* CuNaSe (P4/nmm), element: Cu: r2SCAN, harmonic, at constant volume harmonic heat capacity at 298 K by r2SCAN 72.3 J/(mol K)
* InN: r2SCAN, harmonic, at constant volume harmonic heat capacity at 298 K by r2SCAN 39.0 J/(mol K); vs expt.: heat capacity = 41.8 J/(mol K) (wurtzite, 300 K)
* Ra4BiAsO (I4mm): r2SCAN, harmonic, at constant volume harmonic heat capacity at 298 K by r2SCAN 170.1 J/(mol K)
* Hf2InTc (P4/mmm): r2SCAN, harmonic, at constant volume harmonic heat capacity at 298 K by r2SCAN 96.0 J/(mol K)
* O15Te3W2 (R-3c), element: Te: r2SCAN, harmonic, at constant volume harmonic heat capacity at 298 K by r2SCAN 358 J/(mol K)
* TmRhO3 (Pnma): r2SCAN, harmonic, at constant volume harmonic heat capacity at 298 K by r2SCAN 95.5 J/(mol K)
* Br4Fr2Pd (I4/mmm): r2SCAN+rVV10, harmonic, at constant volume harmonic heat capacity at 298 K by r2SCAN 170.8 J/(mol K)
* Ni3Sb4Zr3 (I-43d), element: Sb: r2SCAN, harmonic, at constant volume harmonic heat capacity at 298 K by r2SCAN 236 J/(mol K)
* Zn2PN3 (Cmc21): r2SCAN, harmonic, at constant volume harmonic heat capacity at 298 K by r2SCAN 99.0 J/(mol K)
* Ge2LaRe4 (Cmmm), element: Ge: r2SCAN, harmonic, at constant volume harmonic heat capacity at 298 K by r2SCAN 165.2 J/(mol K)
* Ba2TiO4 (C2/m): r2SCAN, harmonic, at constant volume harmonic heat capacity at 298 K by r2SCAN 143.5 J/(mol K); vs expt.: Ba2TiO4 (P21/c): heat capacity = 149 J/(mol K) (298 K)
* SrSi2 (P-3m1): r2SCAN, harmonic, at constant volume harmonic heat capacity at 298 K by r2SCAN 67.2 J/(mol K)
* arsenolite (As4O6) (Fd-3m): r2SCAN+rVV10, harmonic, at constant volume harmonic heat capacity at 298 K by r2SCAN 189 J/(mol K); vs expt.: heat capacity = 95.6 J/(mol K) for As2O3 (cubic (arsenolite), 298 K)
* Pd3Rb2S4 (Fmmm), element: Rb: r2SCAN, harmonic, at constant volume harmonic heat capacity at 298 K by r2SCAN 207.9 J/(mol K)
* Sb2TeI2O15 (R3c), element: Sb: r2SCAN+rVV10, harmonic, at constant volume harmonic heat capacity at 298 K by r2SCAN 354 J/(mol K)
* IrKTe2 (P-3m1), element: Te: r2SCAN+rVV10, harmonic, at constant volume harmonic heat capacity at 298 K by r2SCAN 96.4 J/(mol K)
* CuLiSe (P4/nmm), element: Cu: r2SCAN, harmonic, at constant volume harmonic heat capacity at 298 K by r2SCAN 70.5 J/(mol K)
* Li3FeMoO5 (P-1): r2SCAN, harmonic, at constant volume harmonic heat capacity at 298 K by r2SCAN 193 J/(mol K)
* AsRuV (F-43m): r2SCAN, harmonic, at constant volume harmonic heat capacity at 298 K by r2SCAN 68.1 J/(mol K)
* H2LiPt (R-3m): r2SCAN, harmonic, at constant volume harmonic heat capacity at 298 K by r2SCAN 52.4 J/(mol K)
* GdReH9 (P-6m2), element: H: r2SCAN, harmonic, at constant volume harmonic heat capacity at 298 K by r2SCAN 106 J/(mol K)
* TaNbSn (Cmcm), element: Sn: r2SCAN, harmonic, at constant volume harmonic heat capacity at 298 K by r2SCAN 71.4 J/(mol K)
* Ga3Ti4 (P6/mmm): r2SCAN, harmonic, at constant volume harmonic heat capacity at 298 K by r2SCAN 160.3 J/(mol K)
* BeGe2N4Zn (Pmn21), element: Ge: r2SCAN+rVV10, harmonic, at constant volume harmonic heat capacity at 298 K by r2SCAN 128.0 J/(mol K)